* monoclinic UTe2I2 (space group #12): r2SCAN+rVV10 monolayer electron affinity 4.75 eV, overall nucleus-to-nucleus thickness of the 2D sheet 4.83 Å, layer-to-layer distance in the crystal 7.17 Å, closest interlayer contact distance 3.72 Å
* tetragonal CaAu2F12 (space group #115): r2SCAN+rVV10 monolayer electron affinity 7.88 eV, overall nucleus-to-nucleus thickness of the 2D sheet 7.08 Å, monolayer strain on release from the crystal -2.7 %, layer-to-layer distance in the crystal 6.47 Å, closest interlayer contact distance 2.66 Å
* rhombohedral Cr2Te2Se (space group #166): r2SCAN+rVV10 monolayer electron affinity 4.54 eV, overall nucleus-to-nucleus thickness of the 2D sheet 6.13 Å, monolayer strain on release from the crystal -0.3 %, layer-to-layer distance in the crystal 9.48 Å, closest interlayer contact distance 4.02 Å
* monoclinic LiPtBr4 (space group #14): r2SCAN+rVV10 monolayer electron affinity 5.46 eV, overall nucleus-to-nucleus thickness of the 2D sheet 2.96 Å, layer-to-layer distance in the crystal 6.00 Å, closest interlayer contact distance 3.72 Å
* orthorhombic Au(O2)F (space group #20): r2SCAN+rVV10 monolayer electron affinity 5.61 eV, overall nucleus-to-nucleus thickness of the 2D sheet 2.28 Å, layer-to-layer distance in the crystal 3.82 Å, closest interlayer contact distance 2.73 Å
* trigonal Sn2Sb2Te5 (space group #164): r2SCAN+rVV10 monolayer electron affinity 4.84 eV, overall nucleus-to-nucleus thickness of the 2D sheet 15.14 Å, monolayer strain on release from the crystal -0.5 %, layer-to-layer distance in the crystal 18.01 Å, closest interlayer contact distance 3.92 Å
* PbMgGe2Cl8 (space group P-1): r2SCAN+rVV10 monolayer electron affinity 3.02 eV, overall nucleus-to-nucleus thickness of the 2D sheet 5.55 Å, layer-to-layer distance in the crystal 6.81 Å, closest interlayer contact distance 3.02 Å